Formula; Space group; Case; Method; Remark; Result
Hf2NbSe2Te4; P3m1, #156; +3% biaxial strain parallel to (0001); LDA+SOC; -; near-Fermi-level density of states (DOS, window half-width ≈ 0.2 eV) 0.448 states/eV per atom
RhTi4Al5; P4/mmm; -; HSE06; -; "near-Fermi-level density of states (DOS, window half-width ≈ 0.2 eV) 0.545 states/eV per atom; Hill-averaged shear modulus GH 80.91 GPa; aggregate Young's modulus Y (VRH) 201.5 GPa; stiffness matrix element C11 247.5 GPa; stiffness matrix element C12 61.15 GPa; stiffness matrix element C13 97.75 GPa"
EuCdSn; P63mc; (10-10) surface, 12.7 Å film; PBEsol; doubtful; near-Fermi-level density of states (DOS, window half-width ≈ 0.2 eV) 2.026 states/eV per atom
Ga4N3As; P3m1, #156; -; LDA; -; near-Fermi-level density of states (DOS, window half-width ≈ 0.2 eV) 0.114 states/eV per atom
Sc4AsSe3; I4/mmm, #139; -; r2SCAN; -; near-Fermi-level density of states (DOS, window half-width ≈ 0.2 eV) 0.478 states/eV per atom
Sr2Fe2OS2Cl2; I4/mmm, #139; uniaxial strain ε = +2% along [001]; optB86b-vdW; -; "near-Fermi-level density of states (DOS, window half-width ≈ 0.2 eV) 0.392 states/eV per atom; spin polarization near the Fermi level -79.83 %; maximum site-projected spin moment 3.465 μB"
HfAuB4; P6/mmm, #191; -; PBEsol; -; near-Fermi-level density of states (DOS, window half-width ≈ 0.2 eV) 0.324 states/eV per atom
ordered Hf0.5Zr0.5B2; P6/mmm, #191; -; WC; -; near-Fermi-level density of states (DOS, window half-width ≈ 0.2 eV) 0.109 states/eV per atom
UPtSn; P-62m; (10-10) surface, 12.6 Å film; PBEsol; -; "near-Fermi-level density of states (DOS, window half-width ≈ 0.2 eV) 2.321 states/eV per atom; spin polarization near the Fermi level 70.35 %"
RuCuP; F-43m; -; r2SCAN+SOC; -; "near-Fermi-level density of states (DOS, window half-width ≈ 0.2 eV) 0.469 states/eV per atom; Fermi-surface average of vF 6.330 10⁵ m/s"
MgTiPt6; P4/mmm, #123; -; rMS-RPBEl; -; near-Fermi-level density of states (DOS, window half-width ≈ 0.2 eV) 0.638 states/eV per atom
Hf3S4SeTe; P3m1, #156; -; r2SCAN+D3(BJ); -; near-Fermi-level density of states (DOS, window half-width ≈ 0.2 eV) 0.182 states/eV per atom